crystal; symmetry; system; method; remark; result
PbZrGeO₅; C2/c, monoclinic; -; r²SCAN; -; V/N 14 Å^3/atom
GaAl15Sb16O48; R3; -; optB86b-vdW; -; "ρ 4.67 g/cm³; energy above the convex hull of competing phases 15 meV/atom"
Cd2SiO4; C2/m; -; r2SCAN+rVV10; -; theoretical electronic band gap 1.6 eV
K2AgF4; P21/c; at 300 K; r²SCAN; -; "lattice contribution to the thermal conductivity parallel to a 1.4 W/m·K; lattice thermal conductivity κ_l in the b direction 1.2 W/m·K; lattice thermal conductivity κ_l in the c direction 1.2 W/m·K"
cadmium zirconate; Pnma, orthorhombic; 20 GPa; r²SCAN; -; V/N 12 Å^3/atom
HfTiFe₄; F4̄3m, cubic; -; r²SCAN; -; V/N 14 Å^3/atom
Ca₂TiGeO₆; Fm3̄m, cubic; -; GGA-PBEsol; -; "lowest optical phonon frequency at Γ (imaginary shown as negative) -197.1 cm⁻¹; direction-averaged optical dielectric constant 5.114; zero-frequency electronic refractive index (directional average) 2.261; optical anisotropy Δn (n_e − n_o) 0.000"
TlF3; Pnma; electrons; HSE06 + spin-orbit coupling; -; "thermoelectric power at 300 K and a carrier density of 1e+18 cm⁻³ -352 μV/K; thermoelectric power at 300 K and a carrier density of 1e+19 cm⁻³ -167 μV/K; thermoelectric power at 300 K and a carrier density of 1e+20 cm⁻³ -47 μV/K"
AgGaSeS; I2₁2₁2₁, orthorhombic; hole-type charge carriers; HSE06 + spin-orbit coupling; -; maximum S²σ/τ at 300 K for abs(S) ≥ 100 μV/K 15 ×10¹⁰ W/(m K² s)
CsRbAgSb; Ama2, orthorhombic; -; LDA; -; theoretical electronic band gap 1.0 eV
amorphous La2O3; -; interstitial O, mean over sites; HSE; "this method failed its lab check; a learned potential made the glass"; "(0/2−) charge transition level above the VBM 1.58 eV; (0/2−) charge transition level below the CBM 3.15 eV"
Ni₃SiP; Pmc2₁, orthorhombic; -; r²SCAN; -; "Ni–P nearest-neighbor distance 2.15 Å; Ni–Si nearest-neighbor distance 2.25 Å"
chalcopyrite copper aluminum selenide; -; aluminum interstitial; r2SCAN with HSE06 band edges; -; FWHM at 300 K of the luminescence from hole capture by a centre of charge -1 0.35 eV
MgTiRhGa; F4̄3m, cubic; at a temperature of 300 K; r²SCAN; -; "frequency at which the normalised accumulated lattice thermal conductivity for 100 nm crystallites reaches 50% 94 cm⁻¹; frequency at which the normalised accumulated lattice thermal conductivity for 100 nm crystallites reaches 90% 158 cm⁻¹"
Sr₂Pd₄Bi₃; Cmce, orthorhombic; -; r²SCAN; -; theoretical electronic band gap 0.0 eV
LaCo₄B (101̄1) surface; P6/mmm, hexagonal; -; r²SCAN; -; WF 3.3 eV
Th₂PbC; R3̄m, rhombohedral; -; r²SCAN; -; "ε_2^inter(0.5 eV) 26; ε_2^inter(0.75 eV) 22; ε_2^inter(1 eV) 25; ε_2^inter(1.25 eV) 22; ε_2^inter(1.5 eV) 21; ε_2^inter(2 eV) 18"
Li₂CuW₂O₈ (101) surface; P1̄, triclinic; O termination above Li; r²SCAN; -; mean of the two principal surface stresses (tension positive) 0.3 N/m
AgCu₂AsS₄; Pmn2₁, orthorhombic; -; HSEsol; -; "onset energy of strong light absorption (abs. coeff. 10/μm) 1.947 eV; optical reflectivity at a wavelength of 589 nm 29.90 %; n at 589 nm 3.362; imaginary refractive index (589 nm) 0.399; n at 193 nm 2.238; imaginary refractive index (193 nm) 1.301"
Ca₃Ni₃Ga₈; Immm, orthorhombic; -; r²SCAN; -; "orbital-resolved DOS at E_F for Ca 3d (eV⁻¹ per Ca atom) 0.25; orbital-resolved DOS at E_F for Ni 3d (eV⁻¹ per Ni atom) 0.49; orbital-resolved DOS at E_F for Ga 4s (eV⁻¹ per Ga atom) 0.030; orbital-resolved DOS at E_F for Ga 4p (eV⁻¹ per Ga atom) 0.28"
rock-salt magnesium oxide (100) deposited on cubic lanthanum phosphide (100); -; -; r2SCAN+rVV10 with HSE06 band edges; -; "VBM of MgO relative to LaP -3.11 eV; CBM of MgO relative to LaP 3.51 eV"
FrK₂F₃; P3̄m1, trigonal; -; HSE; -; lowest optical phonon frequency at Γ (imaginary shown as negative) 48.58 cm⁻¹
RbTlSe; R3m, rhombohedral; -; r²SCAN; -; "lowest optical phonon frequency at Γ (imaginary shown as negative) 63.30 cm⁻¹; direction-averaged optical dielectric constant 5.340; zero-frequency electronic refractive index (directional average) 2.311"
Ba2CaPd4Sn3; P-4m2; -; r²SCAN; -; ρ 7.22 g/cm³
Sc₃C₂F; Immm, orthorhombic; -; r²SCAN; -; "Pugh's ratio B/G 1.25; longitudinal sound velocity 8.51 km/s; transverse wave speed c_T 5.30 km/s; mean sound velocity v_m 5.84 km/s; T_Debye 743 K; κ_min 1.9 W/m·K"
Sc₂PdB₆; Pbam, orthorhombic; -; r²SCAN; -; "average net Bader charge per Sc atom 1.65 e; average net Bader charge per Pd atom -0.21 e; average net Bader charge per B atom -0.52 e"
Mn₂GaGe; Fm3̄m, cubic; -; revTPSS; -; magnetic moment 0.7 μB per atom
Mn₂TiSnO₆; R3, rhombohedral; -; r2SCAN+U and HSE06; -; "optical permittivity ε_opt 4.70; ionic dielectric constant ε_ion 18.0; refractive index n 2.17; refractive index anisotropy (Δn) 0.053; sub-gap reflectivity R 0.136; α_e 14.8 Å³ per formula unit"
La3Si2; Immm; -; r²SCAN; -; "ρλ figure of merit along the worst transport axis 38.0 ×10⁻¹⁶ Ω m²; current spin polarization 66 %"
SrCaAg₂Cl₆; R3, rhombohedral; -; r2SCAN+rVV10; -; "principal EFG component V_zz at the Sr site 1.07 ×10²¹ V/m²; electric field gradient asymmetry η at the strontium nucleus 0.00; magnitude of C_Q(Sr) 7.87 MHz; highest Sr NQR frequency 1.31 MHz; principal EFG component V_zz at the Ca site 0.139 ×10²¹ V/m²; electric field gradient asymmetry η at the calcium nucleus 0.00"
La₃BiO₆ (100) surface; P2₁/c, monoclinic; -; r²SCAN; -; surface energy 0.0 J/m²
Ba₃Sc₂F₁₂; P4/mbm, tetragonal; -; r2SCAN shifted to the HSE06 gap; -; "refractive index extrapolated to infinite wavelength 1.55; optical permittivity ε_opt 2.39; n at 589 nm 1.56; long-wavelength birefringence 0.007; refractive-index anisotropy at 589 nm 0.008; Abbe number (ν_d) 91"